{"formula": "TlPu(AsO4)2", "sg": "C2/m", "xc": "r²SCAN", "energy above hull [meV/atom]": 77, "cohesive energy [eV/atom]": 4.56, "density [g/cm³]": 5.72, "formation energy with spin-orbit coupling [eV/atom]": -1.757}
{"formula": "Tl₂PaI₂Br₄", "sg": "C2/m", "xc": "r²SCAN+rVV10", "energy above hull [meV/atom]": 16, "cohesive energy [eV/atom]": 3.52, "density [g/cm³]": 6.00, "formation energy with spin-orbit coupling [eV/atom]": -1.205}
{"formula": "Bi2MnF8", "sg": "C2/m", "xc": "r²SCAN+U", "energy above hull [meV/atom]": 44, "density [g/cm³]": 7.70, "formation energy with spin-orbit coupling [eV/atom]": -2.559}
{"formula": "Na₃Sc₃VO₈", "sg": "R3̄m", "xc": "r²SCAN+U", "energy above hull [meV/atom]": 46, "density [g/cm³]": 3.52}
{"formula": "ThV₂O₆", "sg": "C2/m", "xc": "r²SCAN+U", "energy above hull [meV/atom]": 26, "density [g/cm³]": 6.47, "formation energy with spin-orbit coupling [eV/atom]": -3.050}
{"formula": "rutile NiF₂", "lab value": "density 4.7 g/cm³ (298 K)", "xc": "r²SCAN+U", "energy above hull [meV/atom]": 0.0, "density [g/cm³]": 4.81}
{"formula": "SbAsO4", "sg": "C2/c", "xc": "r²SCAN", "energy above hull [meV/atom]": 34, "cohesive energy [eV/atom]": 4.15, "density [g/cm³]": 5.83, "formation energy with spin-orbit coupling [eV/atom]": -1.349}
{"formula": "CsTm(SeO₃)Cl₂", "sg": "P2₁/c", "xc": "r²SCAN", "remark": "4f levels left out", "energy above hull [meV/atom]": 0.0, "density [g/cm³]": 4.20}
{"formula": "Ba₂SiSe₂S₂", "sg": "P2₁/m", "xc": "r²SCAN+rVV10", "energy above hull [meV/atom]": 0.0, "cohesive energy [eV/atom]": 4.81, "density [g/cm³]": 4.39}
{"formula": "KCd₂P₃O₁₀", "sg": "P2₁/m", "xc": "r²SCAN", "energy above hull [meV/atom]": 0.0, "cohesive energy [eV/atom]": 4.84, "density [g/cm³]": 4.10}
{"formula": "Cs2ZnBr4", "sg": "P21/m", "xc": "r²SCAN+rVV10", "energy above hull [meV/atom]": 0.0, "cohesive energy [eV/atom]": 2.99, "density [g/cm³]": 4.19}
{"formula": "RbCO₂F", "sg": "P2₁/m", "xc": "r²SCAN", "energy above hull [meV/atom]": 14, "cohesive energy [eV/atom]": 4.94, "density [g/cm³]": 2.71}
{"formula": "Cs₂Ce₂VSe₆", "sg": "C2/m", "xc": "r²SCAN+rVV10", "energy above hull [meV/atom]": 89, "cohesive energy [eV/atom]": 4.49, "density [g/cm³]": 4.90}
{"formula": "Na₃Ba₃As₂P", "sg": "P6̄2m", "xc": "r²SCAN+rVV10", "energy above hull [meV/atom]": 5, "cohesive energy [eV/atom]": 3.24, "density [g/cm³]": 4.17}
{"formula": "ordered Cs₀.₂₅Rb₀.₂₅Na₀.₅Cl", "sg": "P2/m", "xc": "r²SCAN+rVV10", "energy above hull [meV/atom]": 62, "cohesive energy [eV/atom]": 3.31, "density [g/cm³]": 2.91}
{"formula": "Na₂AcPuTe₄", "sg": "P2/m", "xc": "r²SCAN+rVV10", "energy above hull [meV/atom]": 8, "cohesive energy [eV/atom]": 3.98, "density [g/cm³]": 6.19, "formation energy with spin-orbit coupling [eV/atom]": -1.483}